Computed values

According to HSE06 hybrid DFT, an Al_C center in carborundum (SiC) (P3m1, no. 156) (crystallographic site 1c: x/a = 2/3, y/b = 1/3, z/c = 0.95) (remark: further charges may be stable) has a (2+/3+) CTL below the CBM of 2.15 eV, a (+/2+) CTL above the VBM of 0.79 eV, a (+/2+) CTL below the CBM of 1.85 eV, a (0/+) CTL above the VBM of 1.28 eV and a (0/+) CTL below the CBM of 1.35 eV.